When the (100) surface of Ca5P3 [Cmcm] is calculated with r²SCAN+rVV10, the WF is 2.95 eV.
We ran DFT-r2SCAN on the (11-22) surface of Ta5Si3N [P63/mcm] and found that its WF is 4.26 eV.
We ran HSEsol on the (001) VZrSe₄ surface [P2₁] (13.1-Å-thick slab) and found that its WF is 5.04 eV.
When the (201̄) CrNdOSe₂ surface [C2/m] (Se termination above Cr) is calculated with DFT-r2SCAN, the WF is 5.97 eV.
When the (112̄0) Cu₃TeS₃Cl surface [R3m] (Cu termination above 2 S) is calculated with DFT-r2SCAN, the WF is 5.56 eV.
When the (011) ZnPdLaCa surface [Amm2] (Zn termination above Pd) is calculated with DFT-r2SCAN, the WF is 3.71 eV.
When the (100) surface of Al3GeP2 [I-4m2] is calculated with DFT-PBEsol, the WF is 4.67 eV.
We ran DFT-r2SCAN on the (107) surface of Mn2B2H [I41/amd] and found that its WF is 4.80 eV.
We ran DFT-r2SCAN on the (110) Cr₄NiCuSe₈ surface [F4̄3m] (CuNiCr₂Se₄ termination above Cr₂Se₄) and found that its WF is 5.51 eV.
We ran DFT-r2SCAN on the (100) surface of Ba8CuIn2 [C2/m] (ending in half a plane of Cu over Ba) and found that its WF is 2.24 eV.
We ran r²SCAN+SOC on the (110) ZnIr₂V surface [P4/mmm] (3.9-Å-thick slab) and found that its WF is 4.91 eV.
We ran DFT-r2SCAN on the (101̄1) GaInZn₂Sc₄ surface [R3̄m] (Sc termination above Zn, Sc and Ga) and found that its WF is 3.21 eV.
When the (112) RhPO₄ surface [Cmcm] is calculated with DFT-r2SCAN, the WF is 7.06 eV.
When the (010) AuCs₄ surface [Cmmm] is calculated with r²SCAN+rVV10, the WF is 1.93 eV.
When the (101̄1) AuMg₃ surface [P6₃/mmc] (Mg termination above 2 Mg) is calculated with DFT-r2SCAN, the WF is 3.37 eV.
We ran DFT-r2SCAN on the (101̄0) hexagonal WSi₂ surface (2 Si termination above Si) and found that its WF is 4.78 eV. Experiment gives WSi2 (I4/mmm) a work function of 4.7 eV (300 K).
When the (111) A15 Ta surface is calculated with r²SCAN+rVV10, the WF is 3.92 eV. Experimentally, Ta (bcc, Im-3m) has a work function of 4 eV (single crystal, (111) face, thermionic emission).
We ran DFT-r2SCAN on the (110) surface of FeB-type MnB [Pnma] and found that its WF is 4.50 eV.
When the (001) surface of Ti4GaC2 [Cmcm] (ending in TiGa over Ti) is calculated with DFT-r2SCAN, the WF is 4.13 eV.
When the (110) surface of Hf3Ir [I-42m] is calculated with DFT-r2SCAN, the WF is 3.74 eV.
We ran DFT-r2SCAN on the (112̄3) Al₃VZr₂ surface [R3̄m] and found that its WF is 4.05 eV.
When the (20-21) surface of BaCu2Zn3 [P6/mmm] is calculated with r²SCAN+rVV10, the WF is 2.99 eV.
We ran DFT-r2SCAN on the (111) Ru₂LaB₂ surface [Fddd] (La termination above B) and found that its WF is 2.88 eV.
When the (001) InPtSr surface [P2₁3] (3.5-Å-thick slab) is calculated with vdW-DF3-opt1, the WF is 3.82 eV.